First-principles data

formula	symmetry	functional	result
Li2CaPbO4	I-42m	PET-OMAD-S (machine-learned potential)	cell volume V 196.6 Å³; number of formula units Z 2; volume per atom 12.29 Å³
Pd4ScAs2	P4_2/mnm	r²SCAN	cell volume V (Z = 2) 233.1 Å³; volume per atom 16.65 Å³
Mg4Hf2TaV2N9	C2/m	r²SCAN	cell volume V 371.5 Å³; number of formula units Z 2
indium(I) chloride	Cmcm	r2SCAN+rVV10	cell volume V 225.2 Å³; number of formula units Z 4
GeSiC	Ima2	r²SCAN	cell volume V (Z = 4) 163.9 Å³
GeSi3	P3m1	PET-OMAD-S (machine-learned potential)	cell volume V 164.8 Å³; number of formula units Z 2; volume per atom 20.60 Å³
CrBaLi2O4	I-42m	HSE06	cell volume V (16 atoms) 207.2 Å³
U2MnN4	I4/mmm	r²SCAN	cell volume V 169.3 Å³; number of formula units Z 2